{"formula": "Cu2S3", "sg": "R-3m", "xc": "LDA", "unit cell volume (hexagonal axes, Z = 3) [Å³]": 212.6}
{"formula": "Li2AgIrCl6", "sg": "P-3m1", "xc": "r2SCAN", "volume of the unit cell [Å³]": 288.9, "number of formula units Z": 1, "volume per atom [Å³]": 28.89}
{"formula": "BaLa2Nb2O9", "sg": "I4/mmm", "xc": "HSE06", "unit cell volume [Å³]": 395.6, "number of formula units Z": 2}
{"formula": "Fe6AlB2", "sg": "Immm", "xc": "r2SCAN", "conventional cell volume [Å³]": 371.9, "number of atoms in the cell": 36, "volume per atom [Å³]": 10.33}
{"formula": "ScHf2Si2", "sg": "P4/mbm", "xc": "r2SCAN", "cell volume (10 atoms) [Å³]": 182.0, "volume per atom [Å³]": 18.20}
{"formula": "K4AuCuAsP", "sg": "Cm", "xc": "PET-OMat-S (machine-learned potential)", "cell volume V (Z = 2) [Å³]": 457.3}
{"formula": "BeCd2SSe2", "sg": "Imm2", "xc": "PBE", "volume of the conventional unit cell (12 atoms) [Å³]": 284.7}
{"formula": "β′-As2Te3", "sg": "P2_1/m", "xc": "r2SCAN+rVV10", "conventional cell volume [Å³]": 1145, "number of formula units Z": 8}